DFT results

When TiWIr6 (P4/mmm) is calculated with r²SCAN, the unscreened Drude ħω_p is 5.38 eV, the lowest of the three principal unscreened plasma energies is 5.29 eV, the solar absorptance αs (opaque) is 37 %, the daylight transmittance of a 10 nm film is 8 %, the spectral extent of optical hyperbolicity is 0.00 eV and the average interband ε₂ between 800 and 2500 nm is 32.
We ran r2SCAN+rVV10 on Cu(111) on a GeS(100) substrate and found that its minimum interfacial distance is 2.41 Å and its dipole potential step across the interface is 0.74 eV.
When stillwellite-type BaBAsO5 (at a temperature of 300 K) is calculated with r²SCAN, the median group velocity of heat-carrying phonons along the direction of lowest thermal conductivity is 2.1 km s⁻¹.
We ran r2SCAN+rVV10 on K4TlI5 (I4/m) and found that its volume per atom is 43 Å³/atom.
When a vacancy on the Cd sublattice in CdGaAsS (R3m) (at the allowed chemical potentials that minimize its formation energy) is calculated with r2SCAN with HSE06 band edges (remark: further charges may be stable), the formation energy E_f of the defect with charge -1 for a Fermi level at the top of the valence band is 2.28 eV and the formation energy E_f of the defect with charge -2 for a Fermi level at the top of the valence band is 3.14 eV.
We ran r²SCAN on V5Ge3 (I4/mcm) (remark: The state that began with all its spins parallel has lost its moments, and lies 20 meV per spin above this order in r2SCAN, which is far less than parallel spins do in the model. So its spins don't follow the model, and none of these values can be relied on) and found that its antiferromagnetic ordering temperature is 424 K, its molecular-field ordering temperature is 660 K, its Weiss constant θ is -933 K, its spin-wave bandwidth is 507 meV and its maximum magnon propagation speed is 180 km s⁻¹.
When SrAu5Sb2 (Immm) is calculated with r²SCAN, the L* is 79, the a* is 0.00, the CIELAB b* (+ yellow, − blue) is 6 and the metric chroma C*ab is 6.
When Li on Zn's site in Zn2Si2AsP3 (C2) (in the growth that favours it most) is calculated with r2SCAN with HSE06 band edges, the formation energy E_f of the defect with charge 0 for a Fermi level at the top of the valence band is 1.37 eV and the formation energy E_f of the defect with charge -1 for a Fermi level at the top of the valence band is 1.40 eV.
When BaDyAgTe3 (Cmcm) is calculated with r2SCAN+rVV10, the density is 6.86 g/cm³ and the energy relative to the most stable decomposition products is -33 meV per atom.
When Ca2InGa (P4/mmm) is calculated with r²SCAN, the volume per atom is 26 Å³/atom.
When Sn5Nb3O12F (P6_3/m) is calculated with r²SCAN, the E_form is -2.0 eV per atom.
When KGaPu2Cl8 (P2/m) is calculated with r2SCAN+rVV10, the mh* (∥ b) is 5.7 m0, the hole effective mass at 19° from the c axis is 7.4 m0 and the hole effective mass at 19° from the normal to the bc plane is 25 m0.
We ran r²SCAN on Li4CeSc3Se8 (R-3m) and found that its distance to the convex hull is 24 meV per atom, its cohesive energy is 4.49 eV per atom and its density is 4.44 g/cm³.
We ran r2SCAN+D3(BJ) on Si2HCl5 (P2_1/c) (+2.4% [001] uniaxial strain) and found that its volume per atom is 27 Å³/atom.
We ran SOGGA on Ta2CN (Amm2) and found that its DOS near EF (about ±0.4 eV) is 0.328 states/eV per atom.
We ran CHGNet 0.3.0 (machine-learned potential) on MnAuF6 (R-3) and found that its elastic stiffness constant C11 is 8.04 GPa, its elastic stiffness constant C12 is -8.47 GPa, its elastic stiffness constant C13 is 7.32 GPa, its elastic stiffness constant C33 is 46.28 GPa and its elastic stiffness constant C44 is 7.05 GPa.
When La2Rh2Al (Cmce) is calculated with r²SCAN, the reflectance at 450 nm is 53 %, the reflectance at 550 nm is 50 %, the reflectance at 633 nm is 52 % and the reflectance at 650 nm is 52 %.
When the In2AsP(110)/CoSi2 interface is calculated with r2SCAN with HSE06 band edges (remark: this method failed a lab check: a barrier's change between two contacts on one III–V crystal; this method failed a lab check: a barrier's change between two nitrides or other such compounds on Si or Ge), the electron barrier height is -0.180 eV and the hole barrier height is 0.931 eV.
When TiTaSe4 (P2/m) is calculated with r2SCAN+rVV10, the E_form is -1.1 eV per atom.
When neutral interstitial P in Y8Ge3PS4 (R-3m) (cell size N_atoms = 32) is calculated with LDA, the DOS near EF (about ±0.4 eV) is 0.259 states/eV per atom.
We ran r²SCAN on Ca2GaF7 (Pnma) and found that its density is 3.53 g/cm³.
We ran r²SCAN on NiMnTe3 (R-3) and found that its 3d-projected local density of states at the Fermi level per eV per nickel atom is 0.72, its 3d-projected local density of states at the Fermi level per eV per manganese atom is 0.44, its 5s-projected local density of states at the Fermi level per eV per tellurium atom is 0.026 and its 5p-projected local density of states at the Fermi level per eV per tellurium atom is 0.56.
When MoFe4Ir (F-43m) is calculated with r²SCAN, the E_form is 0.0 eV per atom.
We ran r²SCAN on CoRuRh2Ir4 (P2/m) and found that its EFG Vzz (Co) is -0.76 ×10²¹ V/m², its Co quadrupolar coupling constant CQ (absolute value) is 7.68 MHz, its highest ν_NQR(Co) is 1.65 MHz and its ηQ(Ru) is 0.66.